Simulation summary

WTe₂/PdSe₂ bilayer was studied in r2SCAN+rVV10, where its interlayer binding energy equals 16.3 meV/Å², its d_int equals 3.51 angstrom and its interfacial dipole shift equals -0.140 eV.
Within r2SCAN+rVV10, MoₓW₁₋ₓTe₂ (x = 0.75)/InSe bilayer is found to have an interlayer binding energy of 14.16 meV/Å², a d_int of 3.679 angstrom and an interfacial dipole shift of -0.067 eV.
BiBrTe on In2Se3-tet was studied in r2SCAN+rVV10, where its interlayer binding energy equals 11.74 meV/Å² and its d_int equals 3.597 angstrom.
Within r2SCAN+rVV10, GeH on BiTeBr (remark: unreliable, as it has next to no gap) is found to have an interlayer binding energy of 7.11 meV/Å², a d_int of 2.64 angstrom and an interfacial dipole shift of 0.0160 eV.
Within r2SCAN+rVV10, BiOBr on PtSTe is found to have an interlayer binding energy of 12.4 meV/Å², a d_int of 3.66 angstrom and an interfacial dipole shift of -0.0247 eV.
MgAl₂S₄/WS₂ bilayer was studied in r2SCAN+rVV10, where its interlayer binding energy equals 14.77 meV/Å², its d_int equals 3.38 angstrom and its interfacial dipole shift equals -0.089 eV.
Within r2SCAN+rVV10, CH/TiNBr bilayer (remark: unreliable, as it has next to no gap) is found to have an interlayer binding energy of 12.3 meV/Å², a d_int of 2.76 angstrom and an interfacial dipole shift of -0.626 eV.
Within r2SCAN+rVV10, ZrNI/BiTeI bilayer (remark: unreliable, as it has next to no gap) is found to have an interlayer binding energy of 12.22 meV/Å² and a d_int of 3.778 angstrom.
PbI2 on WSTe was studied in r2SCAN+rVV10, where its interlayer binding energy equals 12.1 meV/Å², its d_int equals 3.84 angstrom and its interfacial dipole shift equals -0.00506 eV.
Within r2SCAN+rVV10, MoSeTe on HfSSe (remark: unreliable, as it has next to no gap) is found to have an interlayer binding energy of 15.8 meV/Å², a d_int of 3.69 angstrom and an interfacial dipole shift of -0.153 eV.
Within r2SCAN+rVV10, InSe/CdI₂ bilayer is found to have an interlayer binding energy of 10.25 meV/Å², a d_int of 3.668 angstrom and an interfacial dipole shift of 0.061 eV.
GeS/GaS bilayer was studied in r2SCAN+rVV10, where its interlayer binding energy equals 15.4 meV/Å², its d_int equals 3.32 angstrom and its interfacial dipole shift equals 0.0791 eV.
BiTeBr/WSe₂ bilayer was studied in r2SCAN+rVV10 (remark: unreliable, as it has next to no gap), where its interlayer binding energy equals 12.75 meV/Å² and its d_int equals 3.488 angstrom.
Within r2SCAN+rVV10, BiClTe/In2Se3-oct bilayer is found to have an interlayer binding energy of 12.42 meV/Å², a d_int of 3.545 angstrom and an interfacial dipole shift of -0.174 eV.
Within r2SCAN+rVV10, MoSSe/phosphorene bilayer is found to have an interlayer binding energy of 18.9 meV/Å², a d_int of 3.52 angstrom and an interfacial dipole shift of -0.0412 eV.
WS₂/GaS bilayer was studied in r2SCAN+rVV10, where its interlayer binding energy equals 15.15 meV/Å², its d_int equals 3.47 angstrom and its interfacial dipole shift equals 0.037 eV.
Within r2SCAN+rVV10, WTeSe on BiTeI (remark: unreliable, as it has next to no gap) is found to have an interlayer binding energy of 13.34 meV/Å² and a d_int of 3.61 angstrom.
MgBr₂/HfNCl bilayer was studied in r2SCAN+rVV10, where its interlayer binding energy equals 10.9 meV/Å², its d_int equals 3.45 angstrom and its interfacial dipole shift equals 0.0119 eV.
GaS on TiNBr was studied in r2SCAN+rVV10, where its interlayer binding energy equals 11.51 meV/Å², its d_int equals 3.477 angstrom and its interfacial dipole shift equals 0.011 eV.
CdBr₂/ZrS₃ bilayer was studied in r2SCAN+rVV10, where its interlayer binding energy equals 12.2 meV/Å², its d_int equals 3.44 angstrom and its interfacial dipole shift equals -0.0200 eV.
Within r2SCAN+rVV10, PtTeSe on WTeSe is found to have an interlayer binding energy of 16.37 meV/Å², a d_int of 3.43 angstrom and an interfacial dipole shift of 0.13 eV.
Within r2SCAN+rVV10, MoTe₂/WSeTe bilayer is found to have an interlayer binding energy of 17.3 meV/Å², a d_int of 3.92 angstrom and an interfacial dipole shift of 0.0647 eV.
Within r2SCAN+rVV10, MgI₂/BiClTe bilayer is found to have an interlayer binding energy of 9.56 meV/Å², a d_int of 3.87 angstrom and an interfacial dipole shift of -0.0750 eV.
Within r2SCAN+rVV10, MoSe₂/MoTe₂ bilayer is found to have an interlayer binding energy of 17.3 meV/Å², a d_int of 3.70 angstrom and an interfacial dipole shift of 0.0883 eV.